Simulation summary

When TlAsTe₂ [R3̄m] is calculated with r2SCAN+rVV10, the conventional cell volume (hexagonal axes, Z = 3) is 363.0 Å³ and the volume per atom is 30.25 Å³. When Mo5Si6 [I4/mmm] is calculated with r2SCAN, the unit cell volume is 302.5 Å³, the number of atoms in the cell is 22 and the volume per atom is 13.75 Å³. We ran HSE06 on Sr₂GaSbO₆ [R3̄] and found that its unit cell volume (hexagonal axes, 30 atoms) is 364.8 Å³. When CoFePd₃Ni₃ [P4mm] is calculated with PBEsol, the unit-cell volume (Z = 1) is 97.83 Å³. We ran HISS on platinum monoboride [P6₃/mmc] and found that its conventional cell volume is 43.11 Å³ and its number of formula units Z is 2. We ran HSE12s on Pt₂CuB [Imma] and found that its unit-cell volume is 205.1 Å³ and its number of atoms in the cell is 16. We ran r2SCAN+rVV10 on LaHf₃As₄ [P6₃/mmc] and found that its volume of the conventional unit cell (Z = 4) is 693.8 Å³. We ran vdW-DF-cx on CsRbTeSe [P3m1] and found that its unit-cell volume is 175.6 Å³ and its number of formula units Z is 1. When Rh₃Ni [Pmmm] is calculated with PBEsol, the volume of the conventional unit cell (Z = 1) is 51.22 Å³. When Ag₃NbO₄ [Imm2] is calculated with PBEsol, the cell volume (16 atoms) is 268.5 Å³. When ZrPt₃ [P6₃/mmc] is calculated with r2SCAN, the conventional cell volume (8 atoms) is 130.3 Å³ and the volume per atom is 16.29 Å³. We ran AM05 on Ba₂YO₄ [I4/mmm] and found that its cell volume V (Z = 2) is 254.7 Å³.